First-principles data

[PET-OMat-S (machine-learned potential)] Sc₄BiSb₃Se₄ [I4mm]: volume of the conventional unit cell = 593.4 Å³, number of formula units Z = 2
[GGA-PBEsol] Ga₄Al₃N₄Sb₃ [Cm]: volume of the conventional unit cell = 459.8 Å³, number of formula units Z = 2, volume per atom = 16.42 Å³
[vdW-DF-cx] Th₃N₄ [R3̄m]: volume of the conventional unit cell (hexagonal axes) = 349.0 Å³, number of formula units Z = 3
[HSE06+D3] In₂S₃ [Cm]: volume of the conventional unit cell = 231.9 Å³, number of atoms in the cell = 10, volume per atom = 23.19 Å³